First-principles data

r²SCAN predicts that trigonal SiRu$_{2}$O$_{6}$ (P$\bar{3}$1m, No. 162) (remark: without LO-TO splitting) has a highest-frequency Γ mode without LO–TO splitting of 844 cm⁻¹. N12 predicts that tetragonal Pd$_{6}$TlSb (P4/mmm, No. 123) has a formation energy of -0.41 eV per atom. r²SCAN predicts that raspite-type PbWO$_{4}$ has a CBM effective mass of 3.50 m_e. GW (G0W0 from r²SCAN) gives rhombohedral ScVO$_{3}$ (R$\bar{3}$, No. 148) an energy separation between the spin-up and spin-down valence band maxima of 3.48 eV, a magnitude of the conduction-band-edge exchange splitting of 1.04 eV, a spectral weight of the quasiparticle peak at the VBM of 0.62 and a QP weight at the CBM of 0.65. r²SCAN gives monoclinic V$_{2}$Cr$_{4}$Zn$_{3}$C$_{3}$ (C2/c, No. 15) a plasma frequency of 1.74 eV, an RMS Fermi velocity of 1.62 ×10⁵ m/s, a ρ$_{0λ}$ product of 28.0 ×10⁻¹⁶ Ω m², a minimum plasma energy ħω_p of 0.61 eV, a maximum Drude plasma frequency of 2.21 eV and a figure of merit ρλ along the optimal transport axis of 18.3 ×10⁻¹⁶ Ω m². r²SCAN gives monoclinic SrCaN$_{2}$ (C2/m, No. 12) (300 K) a cubic force at classical thermal amplitudes (% of harmonic) of 19 and a percentage share of four-phonon interactions in the scattering of heat-conducting phonons of 5. r²SCAN+rVV10 with HSE06 band edges predicts that W on As's site in CuAsO4 (C2/m) (remark: further charges may be stable) has an unpaired-spin count for q = +1 of 0.00 and an unpaired-spin count for q = 0 of 1. HSEsol predicts that a two-dimensional crystal of tetragonal YBiO$_{2}$I$_{2}$ (P4mm, No. 99) (2 ML) (remark: doubtful) has a conduction band minimum below the vacuum level of 4.60 eV.